Computed values

formula  space group  system  functional  result
GaP(100) (F-43m)/ZnGeAs2(100) (I-42d), fit 3  -  -  r2SCAN+rVV10  minimum film–substrate interatomic distance 2.32 Å
SrSe(100) (Fm-3m)/ZnS(100) (F-43m)  -  -  r2SCAN+rVV10  ideal work of separation 0.606 J/m^2; shortest distance across the interface 2.44 Å; interfacial dipole shift -1.27 eV
RbK3Np2Se6  C2/m  -  r2SCAN+rVV10  electric field gradient Vzz at Rb -5.35 ×10²¹ V/m²; ηQ(Rb) 0.80; magnitude of the Rb quadrupole coupling constant 17.3 MHz; Rb NQR frequency ν_NQR (highest line) 9.50 MHz
K2Cu2OsO6  R-3m  -  r2SCAN+U  energy above hull (E_hull) 93 meV/atom; theoretical density 5.31 g/cm³; formation energy with SOC -1.257 eV per atom
Zn2Be8PoTe9  Cm  -  r2SCAN+rVV10  calculated VBM–CBM gap 1.9 eV
cassiterite (SnO2)  -  N_O-H_i  r2SCAN meta-GGA  (+1/+2) level relative to the valence band maximum -0.58 eV; (0/+1) level relative to the valence band maximum -0.24 eV
TlHfTe2 (10-13) surface  P-3m1  -  r2SCAN+rVV10  work function Φ 3.7 eV
SrPb2Br5Cl  Cm  -  DFT (PBEsol)  bulk modulus B 11 GPa